Simulation summary

Task: estimate the DFT (r2SCAN) result for TiNiP (space group P21/m).
Answer: mean Bader charge (Ti) 1.43 e, mean Bader charge (Ni) -0.17 e and mean Bader charge (P) -1.26 e

Q: What does DFT (r2SCAN) give for CaY2ScS4 (calcium yttrium scandium sulfide) (space group P2/m, no. 10)?
A: The mean Bader charge (Ca) is 1.41 e, the mean Bader charge (Y) is 1.76 e, the mean Bader charge (Sc) is 1.64 e and the mean Bader charge (S) is -1.64 e.

Task: estimate the DFT (r2SCAN) result for HfVGaN (space group P-3m1).
Answer: mean Bader charge (Hf) 1.50 e, mean Bader charge (V) 1.24 e, mean Bader charge (Ga) -0.88 e and mean Bader charge (N) -1.86 e

Q: What does r²SCAN+rVV10 give for Gd(NO3)3·6H2O (space group P-1, no. 2)?
A: The mean Bader charge (N) is 0.89 e, the mean Bader charge (H) is 0.64 e, the mean Bader charge (Gd) is 2.30 e and the mean Bader charge (O) is -0.84 e.

Task: estimate the r²SCAN+rVV10 result for Nd3Bi7 (space group Immm).
Answer: mean Bader charge (Nd) 1.45 e and mean Bader charge (Bi) -0.62 e

Q: What does r²SCAN+U give for Fr2MnV2O6Br2 (space group Cmm2)?
A: The mean Bader charge (Fr) is 0.90 e, the mean Bader charge (Mn) is 1.48 e, the mean Bader charge (V) is 2.27 e, the mean Bader charge (O) is -1.05 e and the mean Bader charge (Br) is -0.76 e.

Task: estimate the DFT (r2SCAN) result for Na8VAs4 (sodium vanadium arsenide) (space group Fd-3m, no. 227).
Answer: mean Bader charge (Na) 0.80 e, mean Bader charge (V) 1.09 e and mean Bader charge (As) -1.87 e

Task: estimate the r²SCAN+rVV10 result for Y6InSe3 (yttrium indium selenide) (space group P2_1/m, no. 11).
Answer: mean Bader charge (Y) 1.25 e, mean Bader charge (In) -2.21 e and mean Bader charge (Se) -1.76 e

Q: What does r²SCAN+rVV10 give for KTlAgCl3 (potassium thallium silver chloride) (space group P2_1/m, no. 11)?
A: The mean Bader charge (K) is 0.85 e, the mean Bader charge (Tl) is 0.73 e, the mean Bader charge (Ag) is 0.52 e and the mean Bader charge (Cl) is -0.70 e.

Q: What does DFT (r2SCAN) give for Mg2NbN3 (magnesium niobium nitride) (space group C2/c, no. 15)?
A: The mean Bader charge (Mg) is 1.72 e, the mean Bader charge (Nb) is 2.39 e and the mean Bader charge (N) is -1.94 e.

Q: What does DFT (r2SCAN) give for Sc2ZrZn3 (space group P4/mmm)?
A: The mean Bader charge (Sc) is 1.44 e, the mean Bader charge (Zr) is 1.09 e and the mean Bader charge (Zn) is -1.32 e.

Task: estimate the r²SCAN+rVV10 result for Fr2AuBr7 (space group I4/mmm).
Answer: mean Bader charge (Fr) 0.88 e, mean Bader charge (Au) 0.50 e and mean Bader charge (Br) -0.32 e

Q: What does DFT (r2SCAN) give for Pd4Zn5Al (space group C2/m)?
A: The mean Bader charge (Pd) is -0.83 e, the mean Bader charge (Zn) is 0.32 e and the mean Bader charge (Al) is 1.73 e.

Q: What does DFT (r2SCAN) give for Y2Co3Si (yttrium cobalt silicide) (space group R-3m, no. 166)?
A: The mean Bader charge (Y) is 1.48 e, the mean Bader charge (Co) is -0.71 e and the mean Bader charge (Si) is -0.82 e.

Q: What does r²SCAN+rVV10 give for the La-Mg-Bi compound La2MgBi (space group P4/mmm, no. 123)?
A: The mean Bader charge (La) is 0.98 e, the mean Bader charge (Mg) is -0.35 e and the mean Bader charge (Bi) is -1.61 e.

Q: What does r²SCAN+U+rVV10 give for MgV8O20 (magnesium vanadium oxide) (space group Pm, no. 6)?
A: The mean Bader charge (Mg) is 1.77 e, the mean Bader charge (V) is 2.29 e and the mean Bader charge (O) is -1.00 e.